| Crystal | Space group | Method | C_V,m at 50 K [J/(mol K)] | C_V,m at 100 K [J/(mol K)] | C_V,m at 200 K [J/(mol K)] | C_V,m at 298 K [J/(mol K)] | C_V,m at 600 K [J/(mol K)] | C_V,m at 1000 K [J/(mol K)] |
|---|---|---|---|---|---|---|---|---|
| CaFeLa2O6 | P-1 | r2SCAN+U | 38 | 89 | 163 | 200 | 235 | 244 |
| ordered Sn0.5Ge0.5Se2 | P-42c | r2SCAN+rVV10 | 30.9 | 51.3 | 66.6 | 70.8 | 73.8 | 74.4 |
| CaFeO7P2 | P-1 | r2SCAN+U | 26 | 76 | 143 | 182 | 238 | 260 |
| Ge6Rh7Sc4 | Im-3m | r²SCAN | 95 | 253 | 367 | 396 | 416 | 422 |
| As2Rb2Sn | Ibam | r2SCAN+rVV10 | 69.5 | 101.0 | 117.5 | 121.0 | 124.0 | 124.5 |
| CrGa2O6V | R3 | r2SCAN+U | 14 | 57 | 138 | 183 | 229 | 242 |
| L10 GaMn | P4/mmm | r²SCAN | 11.6 | 31.2 | 43.8 | 47.0 | 49.2 | 49.6 |
| ScPSe2S2 | P-1 | r2SCAN+rVV10 | 37.2 | 78.6 | 117.0 | 132.0 | 144.6 | 147.6 |